## cubic C (110) contacted by HfRu (110), coincidence cell 3
r²SCAN+rVV10 with HSE06 band edges results
remark: this method failed a lab check: a barrier's change between two metals on one substrate
electron barrier: 4.04 eV
hole barrier: 1.27 eV

## Cr on H-terminated diamond(001)
r²SCAN with HSE06 band edges results
remark: this method failed its lab check
electron barrier: 4.63 eV
hole barrier: 0.67 eV

## La2SiO5 (010) contacted by CoPt (101)
r²SCAN+rVV10 with HSE06 band edges results
remark: this method failed a lab check: a barrier's change between two metals on one substrate
electron barrier: 3.01 eV
hole barrier: 3.23 eV

## amorphous Hf0.6Zr0.4O2 on a 1L MoS2 substrate
r²SCAN with hybrid band edges results
remark: a learned potential made the glass; this method failed its lab check
electron barrier: 2.072 eV
hole barrier: 1.637 eV

## TaBO4 (110) contacted by bcc W (110)
r²SCAN+rVV10 with HSE06 band edges results
remark: this method failed a lab check: a barrier's change between two metals on one substrate
electron barrier: 1.11 eV
hole barrier: 4.18 eV

## CoSi2/ZnS (110) contact
r²SCAN with HSE06 band edges results
remark: this method failed a lab check: a barrier's change between two contacts on one III–V crystal; this method failed a lab check: a barrier's change between two nitrides or other such compounds on Si or Ge
electron barrier: 1.52 eV
hole barrier: 1.84 eV

## Pd2Si on AlN(000-1)
r²SCAN with HSE06 band edges results
remark: this method failed its lab check
electron barrier: 3.34 eV
hole barrier: 2.27 eV

## Cu3Au(111) on CaMoO4(001) (scheelite structure)
r²SCAN+rVV10 with HSE06 band edges results
electron barrier: 0.832 eV